{"compound": "SnCrAgS4", "space_group": "Imma, #74", "method": "DFT (r2SCAN)", "conduction-band density-of-states effective mass [m_0]": 0.37, "300 K effective density of conduction-band states N_C [cm^-3]": 5.5e+18, "splitting between the lowest CB and the next like-spin CB [eV]": 0.11, "effective mass (holes) [m_0]": 1.3, "hole density-of-states effective mass [m_0]": 3.0, "effective density of states in the valence band at 300 K [cm^-3]": 1.3e+20}
{"compound": "Hg3Se2Br2", "space_group": "C2/m, #12", "method": "r2SCAN+rVV10", "conduction-band density-of-states effective mass [m_0]": 0.26, "300 K effective density of conduction-band states N_C [cm^-3]": 3.4e+18, "energy separation to the next conduction band [eV]": 0.53, "effective mass (holes) [m_0]": 1.1, "hole density-of-states effective mass [m_0]": 1.4, "effective density of states in the valence band at 300 K [cm^-3]": 4e+19}
{"compound": "C7H5Cl2FN2O3", "space_group": "P-1, #2", "method": "r2SCAN+rVV10", "conduction-band density-of-states effective mass [m_0]": 2.5, "300 K effective density of conduction-band states N_C [cm^-3]": 1e+20, "energy separation to the next conduction band [eV]": 0.25, "effective mass (holes) [m_0]": 9.3, "hole density-of-states effective mass [m_0]": 11, "effective density of states in the valence band at 300 K [cm^-3]": 9.3e+20}
{"compound": "FrBCl4", "space_group": "Pmn21, #31", "method": "r2SCAN+rVV10", "conduction-band density-of-states effective mass [m_0]": 0.45, "300 K effective density of conduction-band states N_C [cm^-3]": 7.6e+18, "energy separation to the next conduction band [eV]": 0.69, "effective mass (holes) [m_0]": 4.9, "hole density-of-states effective mass [m_0]": 6.8, "effective density of states in the valence band at 300 K [cm^-3]": 4.5e+20}